Computed values

Rb3PaS8 (I-42m); r²SCAN+rVV10 shifted to the HSE06 gap; energy at which direct absorption first reaches 1 per micrometre: 2.79 eV; calculated absorption onset relative to the band gap: 0.10 eV; energy at which direct absorption first reaches 10 per micrometre: 2.92 eV; α_direct at λ = 589 nm: 0.00 per μm; ideal PCE at 0.5 μm absorber thickness (direct transitions only): 7.1 %
NiP₄O₁₁ (P-1, no. 2); r²SCAN+U shifted to the HSE06 gap; energy at which direct absorption first reaches 1 per micrometre: 6.31 eV; calculated absorption onset relative to the band gap: 0.44 eV; energy at which direct absorption first reaches 10 per micrometre: 8.71 eV; α_direct at λ = 589 nm: 0.00 per μm; ideal PCE at 0.5 μm absorber thickness (direct transitions only): 0.0 %
CsRbHfSe₃ (C2/c, no. 15); r²SCAN+rVV10 shifted to the HSE06 gap; energy at which direct absorption first reaches 1 per micrometre: 2.80 eV; calculated absorption onset relative to the band gap: 0.21 eV; energy at which direct absorption first reaches 10 per micrometre: 3.29 eV; α_direct at λ = 589 nm: 0.00 per μm; ideal PCE at 0.5 μm absorber thickness (direct transitions only): 6.4 %
ordered Rb₀.₂₅Na₀.₅Li₀.₂₅Cl (Cmcm, no. 63); r²SCAN+rVV10 shifted to the HSE06 gap; energy at which direct absorption first reaches 1 per micrometre: 6.64 eV; calculated absorption onset relative to the band gap: 0.07 eV; energy at which direct absorption first reaches 10 per micrometre: 7.38 eV; α_direct at λ = 589 nm: 0.00 per μm; ideal PCE at 0.5 μm absorber thickness (direct transitions only): 0.0 %
CdBeS₂ (Pna2₁, no. 33); r²SCAN shifted to the HSE06 gap; energy at which direct absorption first reaches 1 per micrometre: 3.66 eV; calculated absorption onset relative to the band gap: 0.07 eV; energy at which direct absorption first reaches 10 per micrometre: 4.51 eV; α_direct at λ = 589 nm: 0.00 per μm; ideal PCE at 0.5 μm absorber thickness (direct transitions only): 0.7 %
BiAlGeO5 (Pbam); r²SCAN shifted to the HSE06 gap; energy at which direct absorption first reaches 1 per micrometre: 4.34 eV; calculated absorption onset relative to the band gap: 1.04 eV; energy at which direct absorption first reaches 10 per micrometre: 4.80 eV; α_direct at λ = 589 nm: 0.00 per μm; ideal PCE at 0.5 μm absorber thickness (direct transitions only): 0.0 %
SrZnUO₅ (C2/c, no. 15); r²SCAN shifted to the HSE06 gap; energy at which direct absorption first reaches 1 per micrometre: 4.18 eV; calculated absorption onset relative to the band gap: 0.48 eV; energy at which direct absorption first reaches 10 per micrometre: 4.71 eV; α_direct at λ = 589 nm: 0.00 per μm; ideal PCE at 0.5 μm absorber thickness (direct transitions only): 0.0 %
Cs3HSe (Pmmn); r²SCAN+rVV10 shifted to the HSE06 gap; energy at which direct absorption first reaches 1 per micrometre: 3.40 eV; calculated absorption onset relative to the band gap: 0.03 eV; energy at which direct absorption first reaches 10 per micrometre: 3.66 eV; α_direct at λ = 589 nm: 0.00 per μm; ideal PCE at 0.5 μm absorber thickness (direct transitions only): 1.6 %
KGdO₂ (R-3m, no. 166); r²SCAN shifted to the HSE06 gap; energy at which direct absorption first reaches 1 per micrometre: 5.50 eV; calculated absorption onset relative to the band gap: 0.13 eV; energy at which direct absorption first reaches 10 per micrometre: 5.73 eV; α_direct at λ = 589 nm: 0.00 per μm; ideal PCE at 0.5 μm absorber thickness (direct transitions only): 0.0 %
InTa₂F₁₁ (Ibam, no. 72); r²SCAN shifted to the HSE06 gap; energy at which direct absorption first reaches 1 per micrometre: 4.12 eV; calculated absorption onset relative to the band gap: 0.09 eV; energy at which direct absorption first reaches 10 per micrometre: 4.32 eV; α_direct at λ = 589 nm: 0.00 per μm; ideal PCE at 0.5 μm absorber thickness (direct transitions only): 0.0 %
LaAlO₃ (C2/c, no. 15); r²SCAN shifted to the HSE06 gap; energy at which direct absorption first reaches 1 per micrometre: 6.37 eV; calculated absorption onset relative to the band gap: 0.19 eV; energy at which direct absorption first reaches 10 per micrometre: 6.63 eV; α_direct at λ = 589 nm: 0.00 per μm; ideal PCE at 0.5 μm absorber thickness (direct transitions only): 0.0 %
39H-SiC (P3m1, no. 156); r²SCAN shifted to the HSE06 gap; energy at which direct absorption first reaches 1 per micrometre: 4.65 eV; calculated absorption onset relative to the band gap: 1.85 eV; energy at which direct absorption first reaches 10 per micrometre: 5.43 eV; α_direct at λ = 589 nm: 0.00 per μm; ideal PCE at 0.5 μm absorber thickness (direct transitions only): 0.0 %
Al2Se2IBr (Cm); r²SCAN+rVV10 shifted to the HSE06 gap; energy at which direct absorption first reaches 1 per micrometre: 3.98 eV; calculated absorption onset relative to the band gap: 1.19 eV; energy at which direct absorption first reaches 10 per micrometre: 4.88 eV; α_direct at λ = 589 nm: 0.00 per μm; ideal PCE at 0.5 μm absorber thickness (direct transitions only): 0.9 %
NaMnAlF₆ (P-31c, no. 163); r²SCAN+U shifted to the HSE06 gap; energy at which direct absorption first reaches 1 per micrometre: 7.80 eV; calculated absorption onset relative to the band gap: 1.32 eV; energy at which direct absorption first reaches 10 per micrometre: 9.52 eV; α_direct at λ = 589 nm: 0.00 per μm; ideal PCE at 0.5 μm absorber thickness (direct transitions only): 0.0 %
SrCO₃ (C2/m, no. 12); r²SCAN shifted to the HSE06 gap; energy at which direct absorption first reaches 1 per micrometre: 7.39 eV; calculated absorption onset relative to the band gap: 1.19 eV; energy at which direct absorption first reaches 10 per micrometre: 7.98 eV; α_direct at λ = 589 nm: 0.00 per μm; ideal PCE at 0.5 μm absorber thickness (direct transitions only): 0.0 %
BaTiO₃ (P2₁/m, no. 11); r²SCAN shifted to the HSE06 gap; energy at which direct absorption first reaches 1 per micrometre: 5.47 eV; calculated absorption onset relative to the band gap: 0.20 eV; energy at which direct absorption first reaches 10 per micrometre: 5.68 eV; α_direct at λ = 589 nm: 0.00 per μm; ideal PCE at 0.5 μm absorber thickness (direct transitions only): 0.0 %